DFT results

## double perovskite Rb2KScF6 (space group Fm-3m)
PBEsol results
unit cell volume: 729.2 Å³
number of atoms in the cell: 40

## monoclinic Na2Ti3O7 (sodium trititanate) (space group P21/m)
HSE06 results
cell volume V: 288.7 Å³
number of formula units Z: 2

## Ga2WN4 (space group Pna21)
r²SCAN results
unit cell volume: 372.4 Å³
number of formula units Z: 4

## orthorhombic MgScZnGa (space group Pmmm)
PBEsol results
unit cell volume (Z = 1): 70.72 Å³

## orthorhombic Cs2(NO2)(NO3) (space group Ima2)
r²SCAN results
volume of the unit cell (36 atoms): 691.6 Å³
volume per atom: 19.21 Å³

## monoclinic NiPd3GeSi3 (space group Pm)
PET-OMat-S (machine-learned potential) results
unit cell volume: 117.9 Å³
number of formula units Z: 1

## tetragonal BaCu2Se2 (space group I4/mmm)
HSE06 results
cell volume: 217.9 Å³
number of atoms in the cell: 10

## rhombohedral ScCuGa2 (space group R-3m)
r²SCAN results
unit-cell volume (hexagonal axes, Z = 3): 202.0 Å³
volume per atom: 16.83 Å³

## B2 TaRu
AM05+SOC results
volume of the conventional unit cell (2 atoms): 30.79 Å³
volume per atom: 15.39 Å³

## rhombohedral MgCd3S2Se2 (space group R3m)
vdW-DF3-opt1 results
volume of the conventional unit cell (hexagonal axes, 24 atoms): 498.5 Å³

## orthorhombic CsCd2 (space group Imma)
PET-OMat-S (machine-learned potential) results
cell volume (Z = 4): 481.6 Å³

## cubic K3SbS4 (potassium thioantimonate) (space group I-43m)
PBE results
unit cell volume: 481.0 Å³
number of formula units Z: 2

## tetragonal VNi5Co4 (space group P4/mmm)
PBEsol results
conventional cell volume: 107.6 Å³
number of formula units Z: 1

## Zr3BiN (space group Cmcm)
r²SCAN results
unit-cell volume (20 atoms): 379.4 Å³
volume per atom: 18.97 Å³

## hcp magnesium (space group P63/mmc)
PBE results
cell volume (2 atoms): 45.66 Å³
volume per atom: 22.83 Å³

## tetragonal BaMgAg2Al (space group I-4m2)
AM05 results
unit cell volume (Z = 2): 243.2 Å³